Calculated properties

Calculations on YbCaCs2P2 (No. 115) with r²SCAN+rVV10 yield a unit cell volume (Z = 1) of 202.0 Å³. Calculations on NbS2 (No. 12) with rVV10 yield a unit cell volume of 119.5 Å³, a number of formula units Z of 2 and a volume per atom of 19.92 Å³. With r²SCAN, we obtain for CeNa2Rb2O4 (No. 12) a unit-cell volume (Z = 2) of 337.7 Å³. With LDA, we obtain for AlZr4N3 (No. 194) a unit cell volume (16 atoms) of 219.8 Å³.